Formula, Symmetry, System, Functional, Remark, Result
ZrP₂O₇, "Pnnm, #58", "carbon atom occupying an oxygen lattice site, on the 2c site with fractional coordinates (0, 0.5, 0)", r2SCAN with HSE06 band edges, "further charges may be stable; The perfect crystal gains by a distortion that a defect or a carrier set off in another calculation, so it is probably unstable at 0 K, and these numbers are for the undistorted form", unpaired-electron count n_unp at a net charge of +2 0.00; unpaired-electron count n_unp at a net charge of 0 2; unpaired-electron count n_unp at a net charge of -1 1; unpaired-electron count n_unp at a net charge of -2 0.00
Rb₄Y₃PuO₈, "R-3m, #166", -, DFT (r2SCAN), -, electron band mass 0.61 m0
CsCrTe2, R3m, -, r2SCAN+rVV10, -, density-of-states mass of conduction electrons 5.9 m0; conduction band effective density of states N_c at 300 K 3.6e+20 cm^-3; energy distance to the next-lowest conduction band with the same spin orientation 0.19 eV; m_h* 0.92 m0; valence-band density-of-states effective mass 2.1 m0; valence-band effective DOS at 300 K 7.6e+19 cm^-3
Fr2KPuBr6, Fm-3m, -, r2SCAN+rVV10 shifted to the HSE06 gap, -, refractive index in the long-wavelength limit 1.65; optical permittivity ε_opt 2.72; 589 nm refractive index 1.67; V_d 47; photon energy at which the direct absorption coefficient reaches 1 μm⁻¹ 3.89 eV; computed E_onset − E_g 0.35 eV